Computed values

| Formula | Symmetry | System | Theory | Remark | Result |
|---|---|---|---|---|---|
| LuGaO3 | P63cm | at 300 K | r2SCAN | - | a-axis phonon thermal conductivity κ<sub>ph</sub> 14 W/(m·K); LTC along the b-axis 14 W/(m·K); c-axis phonon thermal conductivity k<sub>ph</sub> 17 W/(m·K) |
| SnVF<sub>2</sub> (tin vanadium fluoride) | C2/m, No. 12 | - | r2SCAN+U+rVV10 | has imaginary modes; without LO-TO splitting | highest-frequency Γ mode without LO–TO splitting 423 cm^-1 |
| V(110)/AgLaOS(102) | - | - | r2SCAN+rVV10 with HSE06 band edges | this method failed a lab check: a barrier's change between two metals on one substrate | electron injection barrier 0.554 eV; hole injection barrier 1.84 eV |
| Mo<sub>3</sub>S<sub>5</sub>Se | P3m1, No. 156 | - | r2SCAN+D3(BJ) | - | calculated energy gap 0.67 eV |
| cubic GeTe(100)/ScPdSb(100) | - | - | r2SCAN+rVV10 with HSE06 band edges | - | valence band offset E<sub>v</sub>(GeTe) − E<sub>v</sub>(ScPdSb) -0.08 eV; conduction band offset E<sub>c</sub>(GeTe) − E<sub>c</sub>(ScPdSb) -0.20 eV |
| α-SnO | P4/nmm | In on Sn's site next to K on Sn's site | HSE06 | - | metastable (-/0) thermodynamic transition level above the valence band edge 0.19 eV; metastable (-/0) thermodynamic transition level below the conduction band edge 0.42 eV; metastable (2-/-) thermodynamic transition level above the valence band edge 0.08 eV; metastable (2-/-) thermodynamic transition level below the conduction band edge 0.53 eV |
| CaScCuSe<sub>3</sub> (calcium scandium copper selenide) | P2<sub>1</sub>/m, No. 11 | (001)-oriented surface, slab thickness = 16.9 Å | PBEsol | - | specific surface energy 0.38 J/m² |
| C<sub>10</sub>H<sub>11</sub>FeN<sub>4</sub>O<sub>3</sub>S | P-1, No. 2 | - | r2SCAN+rVV10 shifted to the HSE06 gap | - | refractive index extrapolated to infinite wavelength 1.91; ε<sub>∞</sub> 3.65; real refractive index (589 nm) 2.00; long-wavelength Δn 0.443; double refraction for 589 nm light 0.513; V<sub>d</sub> 13 |
| AgSnBr3 | P21/m | - | r2SCAN + spin-orbit coupling | - | SOC-corrected r2SCAN band gap 2.53 eV |
| intermetallic CoIr<sub>3</sub> | Pmm2, No. 25 | - | r2SCAN | - | avg. Im ε<sub>inter</sub> for λ from 800 to 2500 nm 65 |
| amorphous GeSiSeS (atomic ratio Ge:Si:Se:S = 41:25:29:5) | - | - | r2SCAN+rVV10 | a learned potential made the glass | specific heat capacity in the harmonic approximation at 100 K 0.230 J/g·K; specific heat capacity in the harmonic approximation at 150 K 0.293 J/g·K; specific heat capacity in the harmonic approximation at 200 K 0.331 J/g·K; specific heat capacity in the harmonic approximation at 250 K 0.353 J/g·K; specific heat capacity in the harmonic approximation at 300 K 0.367 J/g·K; specific heat capacity in the harmonic approximation at 400 K 0.383 J/g·K |
| TlYSe4 | I4/mcm | - | HSE06 | - | calculated energy gap 1.11 eV |
| Ni4PtAl3 | P4/mmm | - | MS-B86bl | doubtful: it includes the strain energy of another functional's geometry | formation energy per atom -0.64 eV atom⁻¹ |
| hauerite (manganese disulfide) | Pa-3, No. 205 | - | r2SCAN and PBEsol+U | - | largest ω<sub>LO</sub> among the polar modes 263 cm^-1 |
| dititanium nitride | P-3m1, No. 164 | neutral nitrogen vacancy defect, 27-atom cell, N-rich growth conditions | HSE06 | doubtful: it includes the strain energy of another functional's geometry | formation energy 4.28 eV |
| Ba2PtZn3Ge4 | P-4m2 | - | r2SCAN | - | R at λ = 450 nm 55 %; R at λ = 550 nm 49 %; R at λ = 633 nm 46 %; R at λ = 650 nm 46 % |
| Pd6Sn2As | P-62m | - | PBEsol + spin-orbit coupling | - | unscreened plasma frequency 3.9 eV; r.m.s. band velocity at the Fermi level 0.71 ×10⁶ m/s; DOS at E<sub>F</sub> summed over both spin channels 0.19 per eV per atom; electron-phonon interaction constant λ<sub>el</sub>-ph 0.24; transport EPC parameter 0.24; phonon energy at which the cumulative transport electron-phonon coupling reaches half its total 8.0 meV |
| Hf<sub>3</sub>NiC (hafnium nickel carbide) | Cmcm, No. 63 | - | r2SCAN | - | formation energy per atom -0.66 eV atom⁻¹ |
| cesium lithium sulfate | P2<sub>1</sub>/c, No. 14 | - | r2SCAN | - | ε<sub>∞</sub> 2.32; ε<sub>ionic</sub> 4.19; n 1.52; Δn 0.004; electronic zero-frequency reflectivity R(0) 0.043; electronic part of the polarisability (α<sub>el</sub>) 8.32 Å³ per formula unit |
| BaAg<sub>2</sub>GeS<sub>4</sub> | I-42m, No. 121 | - | HSE06+D3 | - | calculated minimum direct band gap 2.03 eV |
| intermetallic PuNi | Cmcm, No. 63 | - | r2SCAN | - | total magnetic moment per atom 2.77 Bohr magnetons per atom |
| Zn<sub>2</sub>PdO<sub>4</sub> (zinc palladium oxide) | P4<sub>1</sub>22, No. 91 | evaluated at temperature T = 600 K | r2SCAN | - | size of cubic forces relative to harmonic forces in per cent for classical thermal motion 21; percentage of the inverse lifetime of heat-carrying phonons due to four-phonon collisions 10; off-diagonal contribution to lattice thermal conductivity in percent 7 |
| La<sub>2</sub>CrNpS<sub>6</sub> (lanthanum chromium neptunium sulfide) | P2<sub>1</sub>/c, No. 14 | - | r2SCAN | - | calculated minimum direct band gap 0.20 eV; calculated E<sub>g</sub> (with SOC) 0.00 eV |
| Y<sub>4</sub>TiSi<sub>2</sub>O<sub>9</sub>F<sub>6</sub> | Cmcm, No. 63 | - | r2SCAN + spin-orbit coupling | - | valence-band spin splitting 0.00 meV; linear spin-splitting coefficient for holes 0.00 eV Å; energy separation of the spin-split conduction bands 0.00 meV; spin-splitting parameter α of the conduction band 0.00 eV Å |